compound, symmetry, method, result
N1 O1 Ti1 V1, P4/mmm, r²SCAN, unit cell volume (Z = 1) 38.08 Å³; volume per atom 9.520 Å³
La6Pt3Cd2As7, R3m, r²SCAN, "unit cell volume (hexagonal axes, Z = 3) 1339 Å³; volume per atom 24.80 Å³"
Ba1 In2 Se5 Sr1, Pca2_1, r²SCAN, cell volume (Z = 4) 1115 Å³; volume per atom 30.97 Å³
Ba1 Ca1 O3 Pt1, C2/m, r²SCAN, volume of the conventional unit cell 370.6 Å³; number of atoms in the cell 24
Al2 Ge1 O6 Sr1, C2/c, r²SCAN, unit cell volume (40 atoms) 460.4 Å³
Ca1 Rb2 Se4 Th1, P2/m, optB86b-vdW, cell volume V (Z = 1) 255.8 Å³
Ba2 Ge1 Li1, R3m, rev-vdW-DF2, conventional cell volume (hexagonal axes) 482.6 Å³; number of atoms in the cell 12
Pd5PtPb14, I4mm, GGA-PBEsol, volume of the unit cell (40 atoms) 982.9 Å³
TlGaCl3F3, P1, TM, unit cell volume (8 atoms) 145.8 Å³
C16H15BrN2S2, P-1, r2SCAN+rVV10, unit cell volume 737.3 Å³; number of formula units Z 2
Al1 Co4 Ge3 Ta4, P-43m, r²SCAN, unit cell volume (Z = 1) 183.2 Å³; volume per atom 15.27 Å³
Au1 Pb4 Rh1, I422, GGA-PBE, unit-cell volume 300.8 Å³; number of atoms in the cell 12; volume per atom 25.07 Å³